{"formula": "B2FeMn", "sg": "Pmc21", "xc": "r²SCAN", "hull distance [meV atom⁻¹]": 18, "cohesive energy [eV/atom]": 5.44, "electronic density of states at the Fermi level N(EF) [per eV per atom]": 0.47, "bare linear specific-heat coefficient γb [mJ/(mol K²)]": 4.40, "density [g/cm^3]": 6.61}
{"formula": "F6KPu2", "sg": "I4/mmm", "xc": "r²SCAN", "hull distance [meV atom⁻¹]": 8, "cohesive energy [eV/atom]": 5.17, "electronic density of states at the Fermi level N(EF) [per eV per atom]": 0.69, "bare linear specific-heat coefficient γb [mJ/(mol K²)]": 14.76, "density [g/cm^3]": 7.03, "formation energy with SOC [eV/atom]": -3.712}